First-principles data

CeNiF6 in Fm-3m; r2SCAN+U shifted to the HSE06 gap; absorption threshold for vertical transitions at α = 10 μm⁻¹: 3.43 eV; optical absorption coefficient for vertical transitions at a wavelength of 589 nm: 0.00 per μm; maximum theoretical PV efficiency for a 0.5-micrometer-thick absorber (direct absorption only): 1.8 %
BiSnPd₂ in No. 59, (011) surface; r2SCAN+rVV10; WF: 4.49 eV
Au₅Eu in No. 191; DFT-r2SCAN; reflectivity (450 nm): 46 %; reflectivity (550 nm): 59 %; reflectivity (633 nm): 61 %; reflectivity (650 nm): 61 %
MgFr₂Te₂ in No. 72; DFT-PBEsol; hole effective mass (harmonic mean over directions): 1.094 mₑ; G_VRH: 5.35 GPa; E_VRH: 14.40 GPa; polycrystalline Poisson's ratio ν (Hill average): 0.346; aggregate compressional wave velocity V_P: 2.064 km/s
AlFeMgO₄ in No. 91; r2SCAN+U; distance to the convex hull: 48 meV per atom; D_calc: 4.08 g/cm3
BaLaAu in Cmcm; DFT-r2SCAN; calculated band gap including spin-orbit coupling: 0.00 eV
TaFe₂S₃ in No. 11; r2SCAN+rVV10; mean atoms-in-molecules (AIM) basin volume for Fe: 11.5 Å3; mean atoms-in-molecules (AIM) basin volume for Ta: 12.9 Å3; mean atoms-in-molecules (AIM) basin volume for S: 24.2 Å3
WVO₄ in No. 33; r2SCAN+U shifted to the HSE06 gap; calculated absorption onset relative to the band gap: 0.08 eV; absorption threshold for vertical transitions at α = 10 μm⁻¹: 0.89 eV; optical absorption coefficient for vertical transitions at a wavelength of 589 nm: 29 per μm; maximum theoretical PV efficiency for a 0.5-micrometer-thick absorber (direct absorption only): 9.1 %
Na3Sr3GaP4 in P63mc; r2SCAN and r2SCAN+rVV10 (remark: signs depend on the cell's orientation); electronic EO coefficient r33^el: -1.62 pm/V; electronic EO coefficient r13^el: 1.24 pm/V; electronic EO coefficient r51^el: 1.14 pm/V
LiF in Fm-3m; r2SCAN + spin-orbit coupling; SOC-induced split-off energy of the valence band: 0.064 eV; spin-orbit-induced spin splitting in the valence band: 0.00 meV; k-linear spin-splitting coefficient of the valence band: 0.00 eV Å; spin-splitting energy ΔE (CB): 0.00 meV; SOC-induced spin-splitting parameter α (conduction band): 0.00 eV Å
Bi₃Pd₃Ba₂ in No. 71; DFT-HSE06; calculated energy band gap: 0.00 eV
CaAu2Zn10 in Fmmm; DFT-r2SCAN; Fermi-level DOS including spin-orbit effects: 0.32 per eV per atom